compound & space group & method & result \\
\hline
AgZn2GaTe4 & I-42m & r2SCAN+rVV10 and r2SCAN & electron–LO-phonon coupling constant α$_{e}$ 0.181; polaronic binding energy of a conduction electron 4.4 meV; e⁻ polaron eff. mass 0.10 mₑ; Fröhlich polaron coupling constant for holes 0.368; E$_{bind}$ of the hole polaron 8.9 meV; average energy of the polar longitudinal-optic modes 24 meV \\
cubic CaSiO$_{3}$ perovskite & Pm$\bar{3}$m, No. 221 & r²SCAN & electron–LO-phonon coupling constant α$_{e}$ 1.77; polaronic binding energy of a conduction electron 170 meV; e⁻ polaron eff. mass 0.55 mₑ; Fröhlich polaron coupling constant for holes 3.21; E$_{bind}$ of the hole polaron 316 meV; polaron-renormalised hole mass 3.1 mₑ \\
La2GeI2 & R-3m & r2SCAN+rVV10 and r2SCAN & electron–LO-phonon coupling constant α$_{e}$ 1.20; polaronic binding energy of a conduction electron 25 meV; e⁻ polaron eff. mass 0.64 mₑ; average energy of the polar longitudinal-optic modes 20 meV \\
LaAsO$_{3}$ & P2$_{1}$/m, No. 11 & r²SCAN & electron–LO-phonon coupling constant α$_{e}$ 3.17; polaronic binding energy of a conduction electron 155 meV; e⁻ polaron eff. mass 2.1 mₑ; Fröhlich polaron coupling constant for holes 4.18; E$_{bind}$ of the hole polaron 202 meV; average energy of the polar longitudinal-optic modes 47 meV \\
Sr3BiN & Pm-3m & r2SCAN+rVV10 and r2SCAN & electron–LO-phonon coupling constant α$_{e}$ 0.786; polaronic binding energy of a conduction electron 25 meV; e⁻ polaron eff. mass 0.29 mₑ; Fröhlich polaron coupling constant for holes 0.838; E$_{bind}$ of the hole polaron 27 meV; polaron-renormalised hole mass 0.40 mₑ \\
PtP2O7 & P-1 & r²SCAN & electron–LO-phonon coupling constant α$_{e}$ 1.33; polaronic binding energy of a conduction electron 132 meV; Fröhlich polaron coupling constant for holes 1.94; E$_{bind}$ of the hole polaron 194 meV \\
Cs$_{3}$AlGe$_{2}$O$_{7}$ & C2/c, No. 15 & r²SCAN & electron–LO-phonon coupling constant α$_{e}$ 3.37; polaronic binding energy of a conduction electron 116 meV; e⁻ polaron eff. mass 0.88 mₑ; average energy of the polar longitudinal-optic modes 33 meV \\
tetragonal LaOCl & - & r²SCAN & electron–LO-phonon coupling constant α$_{e}$ 2.86; polaronic binding energy of a conduction electron 137 meV; e⁻ polaron eff. mass 1.5 mₑ; average energy of the polar longitudinal-optic modes 46 meV \\
Ag$_{3}$Cu$_{3}$P$_{2}$S$_{8}$ & P1, No. 1 & r²SCAN & electron–LO-phonon coupling constant α$_{e}$ 0.324; polaronic binding energy of a conduction electron 9.7 meV; e⁻ polaron eff. mass 0.26 mₑ; Fröhlich polaron coupling constant for holes 0.599; E$_{bind}$ of the hole polaron 18 meV; polaron-renormalised hole mass 0.94 mₑ \\
Ho$_{2}$ZrS$_{5}$ & Pnma, No. 62 & r²SCAN & electron–LO-phonon coupling constant α$_{e}$ 1.19; polaronic binding energy of a conduction electron 44 meV; e⁻ polaron eff. mass 0.99 mₑ; Fröhlich polaron coupling constant for holes 0.993; E$_{bind}$ of the hole polaron 37 meV; polaron-renormalised hole mass 0.67 mₑ \\
CuGaO$_{2}$ & Pna2$_{1}$, No. 33 & r²SCAN & electron–LO-phonon coupling constant α$_{e}$ 1.63; polaronic binding energy of a conduction electron 70 meV; e⁻ polaron eff. mass 1.1 mₑ; average energy of the polar longitudinal-optic modes 43 meV \\
CuInGeSe$_{4}$ & I$\bar{4}$, No. 82 & r2SCAN+rVV10 and r2SCAN & electron–LO-phonon coupling constant α$_{e}$ 0.271; polaronic binding energy of a conduction electron 6.3 meV; e⁻ polaron eff. mass 0.16 mₑ; Fröhlich polaron coupling constant for holes 0.536; E$_{bind}$ of the hole polaron 13 meV; polaron-renormalised hole mass 0.71 mₑ \\
ZnGaON & Pmc2$_{1}$, No. 26 & r²SCAN & electron–LO-phonon coupling constant α$_{e}$ 0.618; polaronic binding energy of a conduction electron 46 meV; e⁻ polaron eff. mass 0.21 mₑ; Fröhlich polaron coupling constant for holes 1.81; E$_{bind}$ of the hole polaron 136 meV; average energy of the polar longitudinal-optic modes 73 meV \\
SrYAgTeSe2 & Cmcm & r2SCAN+rVV10 and r2SCAN & electron–LO-phonon coupling constant α$_{e}$ 2.14; polaronic binding energy of a conduction electron 47 meV; e⁻ polaron eff. mass 1.4 mₑ; Fröhlich polaron coupling constant for holes 1.70; E$_{bind}$ of the hole polaron 37 meV; polaron-renormalised hole mass 0.72 mₑ \\
Sc2SiO5 & I41/amd & r²SCAN & electron–LO-phonon coupling constant α$_{e}$ 2.48; polaronic binding energy of a conduction electron 214 meV; e⁻ polaron eff. mass 1.3 mₑ; Fröhlich polaron coupling constant for holes 3.86; E$_{bind}$ of the hole polaron 340 meV; polaron-renormalised hole mass 4.8 mₑ \\
K$_{2}$Mo$_{3}$O$_{10}$ & C2/c, No. 15 & r²SCAN & electron–LO-phonon coupling constant α$_{e}$ 17.0; Fröhlich polaron coupling constant for holes 11.1; average energy of the polar longitudinal-optic modes 40 meV \\
Zn$_{4}$V$_{2}$O$_{9}$ & P2$_{1}$, No. 4 & r²SCAN & electron–LO-phonon coupling constant α$_{e}$ 5.88; Fröhlich polaron coupling constant for holes 5.90; average energy of the polar longitudinal-optic modes 52 meV \\
ordered In$_{0.25}$Ga$_{1.75}$O$_{3}$ & P$\bar{1}$, No. 2 & r²SCAN & electron–LO-phonon coupling constant α$_{e}$ 1.22; polaronic binding energy of a conduction electron 87 meV; e⁻ polaron eff. mass 0.32 mₑ; Fröhlich polaron coupling constant for holes 5.79; average energy of the polar longitudinal-optic modes 70 meV \\
Sr$_{6}$CaHf(BO$_{3}$)$_{6}$ & R$\bar{3}$, No. 148 & r²SCAN & electron–LO-phonon coupling constant α$_{e}$ 3.94; polaronic binding energy of a conduction electron 222 meV; e⁻ polaron eff. mass 2.3 mₑ; average energy of the polar longitudinal-optic modes 53 meV \\
ordered Mg$_{0.125}$Cd$_{0.875}$O & P3m1, No. 156 & r²SCAN & electron–LO-phonon coupling constant α$_{e}$ 0.464; polaronic binding energy of a conduction electron 27 meV; e⁻ polaron eff. mass 0.14 mₑ; Fröhlich polaron coupling constant for holes 1.52; E$_{bind}$ of the hole polaron 88 meV \\
BaBi$_{2}$O$_{6}$ & P$\bar{3}$1m, No. 162 & r²SCAN & electron–LO-phonon coupling constant α$_{e}$ 2.11; polaronic binding energy of a conduction electron 96 meV; e⁻ polaron eff. mass 0.71 mₑ; average energy of the polar longitudinal-optic modes 45 meV \\
La$_{3}$GaO$_{6}$ & Cmc2$_{1}$, No. 36 & r²SCAN & electron–LO-phonon coupling constant α$_{e}$ 2.38; polaronic binding energy of a conduction electron 149 meV; e⁻ polaron eff. mass 1.1 mₑ; average energy of the polar longitudinal-optic modes 61 meV \\
RbB$_{3}$O$_{5}$ & P2$_{1}$2$_{1}$2$_{1}$, No. 19 & r²SCAN & electron–LO-phonon coupling constant α$_{e}$ 3.60; polaronic binding energy of a conduction electron 185 meV; e⁻ polaron eff. mass 1.3 mₑ; average energy of the polar longitudinal-optic modes 48 meV \\
Sr$_{2}$Pd$_{3}$O$_{8}$ & R$\bar{3}$m, No. 166 & r²SCAN & electron–LO-phonon coupling constant α$_{e}$ 1.71; polaronic binding energy of a conduction electron 100 meV; e⁻ polaron eff. mass 2.9 mₑ; Fröhlich polaron coupling constant for holes 1.85; E$_{bind}$ of the hole polaron 109 meV; polaron-renormalised hole mass 3.9 mₑ \\
BaBi$_{2}$B$_{4}$O$_{10}$ & P2$_{1}$/c, No. 14 & r²SCAN & electron–LO-phonon coupling constant α$_{e}$ 3.72; polaronic binding energy of a conduction electron 217 meV; e⁻ polaron eff. mass 3.3 mₑ; average energy of the polar longitudinal-optic modes 55 meV \\
inverse spinel MgIn$_{2}$O$_{4}$ & Imma, No. 74 & r²SCAN & electron–LO-phonon coupling constant α$_{e}$ 1.09; polaronic binding energy of a conduction electron 75 meV; e⁻ polaron eff. mass 0.30 mₑ; Fröhlich polaron coupling constant for holes 3.51; E$_{bind}$ of the hole polaron 249 meV \\
PtSnO4 & I41md & r²SCAN & electron–LO-phonon coupling constant α$_{e}$ 0.818; polaronic binding energy of a conduction electron 43 meV; e⁻ polaron eff. mass 0.56 mₑ; Fröhlich polaron coupling constant for holes 1.76; E$_{bind}$ of the hole polaron 93 meV; polaron-renormalised hole mass 3.1 mₑ \\
SrLa$_{2}$Se$_{4}$ & I$\bar{4}$2d, No. 122 & r2SCAN+rVV10 and r2SCAN & electron–LO-phonon coupling constant α$_{e}$ 1.49; polaronic binding energy of a conduction electron 37 meV; e⁻ polaron eff. mass 0.80 mₑ; average energy of the polar longitudinal-optic modes 25 meV \\
CaCd2Sb2 & P-3m1 & r2SCAN+rVV10 and r2SCAN & electron–LO-phonon coupling constant α$_{e}$ 0.296; polaronic binding energy of a conduction electron 6.5 meV; e⁻ polaron eff. mass 0.14 mₑ; Fröhlich polaron coupling constant for holes 0.363; E$_{bind}$ of the hole polaron 8.0 meV; polaron-renormalised hole mass 0.27 mₑ \\
TlSbP$_{2}$S$_{6}$ & P2$_{1}$, No. 4 & r2SCAN+rVV10 and r2SCAN & electron–LO-phonon coupling constant α$_{e}$ 2.48; polaronic binding energy of a conduction electron 50 meV; e⁻ polaron eff. mass 1.6 mₑ; average energy of the polar longitudinal-optic modes 20 meV \\
orthorhombic CsPbCl3 & Pnma & r2SCAN+rVV10 and r2SCAN & electron–LO-phonon coupling constant α$_{e}$ 3.31; polaronic binding energy of a conduction electron 91 meV; e⁻ polaron eff. mass 0.93 mₑ; Fröhlich polaron coupling constant for holes 2.73; E$_{bind}$ of the hole polaron 74 meV; polaron-renormalised hole mass 0.51 mₑ \\
CaBiO$_{2}$F & P2$_{1}$/m, No. 11 & r²SCAN & electron–LO-phonon coupling constant α$_{e}$ 2.96; polaronic binding energy of a conduction electron 164 meV; e⁻ polaron eff. mass 2.0 mₑ; average energy of the polar longitudinal-optic modes 53 meV \\